| Compound | Symmetry | Method | Result |
|---|---|---|---|
| Nb3SbTe13Ti3 | R3m | r2SCAN+rVV10 | cell volume (hexagonal axes, 60 atoms) 1436 Å³ |
| Fe2LaP2 | I4/mmm | DFT-PBE | cell volume 160.4 Å³; number of formula units Z 2; volume per atom 16.04 Å³ |
| KNa2LiH4 | Cmcm | DFT (r2SCAN) | cell volume (32 atoms) 471.0 Å³; volume per atom 14.72 Å³ |
| Li3O8Ti5 | C2 | DFT (r2SCAN) | cell volume (32 atoms) 283.8 Å³ |
| Co3FeNi | R3m | DFT-PBEsol | cell volume (hexagonal axes) 157.8 Å³; number of atoms in the cell 15 |
| B2GeIn2Ir5 | P4/mbm | DFT (r2SCAN) | cell volume (Z = 2) 274.4 Å³; volume per atom 13.72 Å³ |
| Y3Sc2Al3O12 | Ia-3d | DFT (r2SCAN) | cell volume 1875 Å³; number of atoms in the cell 160 |
| N7Ti4V4 | I4/mmm | DFT (r2SCAN) | cell volume 291.6 Å³; number of atoms in the cell 30 |